With rev-vdW-DF2, we obtain for Mo2SSeTe2 [P3m1] a cell volume V of 133.1 Å³, a number of formula units Z of 1 and a volume per atom of 22.19 Å³.
Calculations on Ca4Mg3 intermetallic [R-3, No. 148] with r2SCAN yield a cell volume V (hexagonal axes) of 1376 Å³, a number of formula units Z of 6 and a volume per atom of 32.75 Å³.
With PET-MAD-S 1.6+D3(BJ) (machine-learned potential), we obtain for wurtzite MgTe [P63mc, No. 186] a cell volume V (Z = 2) of 132.7 Å³.
With r2SCAN, we obtain for TlHF2 [R-3m, No. 166] a cell volume V (hexagonal axes) of 232.9 Å³, a number of atoms in the cell of 12 and a volume per atom of 19.41 Å³.
With PBEsol, we obtain for Ba4Hf3O10 (barium hafnium oxide) [I4/mmm, No. 139] a cell volume V of 516.9 Å³ and a number of formula units Z of 2.
Calculations on CdSn2I3Br3 [Cm, No. 8] with r²SCAN+rVV10 yield a cell volume V of 643.8 Å³ and a number of atoms in the cell of 18.
With PET-OMAD-S (machine-learned potential), we obtain for HfZrGe (hafnium zirconium germanide) [P4/nmm, No. 129] a cell volume V of 115.6 Å³ and a number of atoms in the cell of 6.
Calculations on Lu2CoSi4O12 [C2/m, No. 12] with PBE+U yield a cell volume V of 469.3 Å³ and a number of formula units Z of 2.
With PBEsol, we obtain for Cd2MgS2Te [P3m1, No. 156] a cell volume V of 162.2 Å³ and a number of atoms in the cell of 6.
Calculations on Fe3Pt2PdNi6 intermetallic [Pmm2, No. 25] with PBEsol yield a cell volume V (12 atoms) of 142.7 Å³.
Calculations on MnMoCl6 (manganese molybdenum chloride) [C2, No. 5] with r2SCAN yield a cell volume V of 408.3 Å³ and a number of atoms in the cell of 16.
With r2SCAN, we obtain for Ta2Ir5Si (tantalum iridium silicide) [P4/mmm, No. 123] a cell volume V (Z = 1) of 117.8 Å³ and a volume per atom of 14.72 Å³.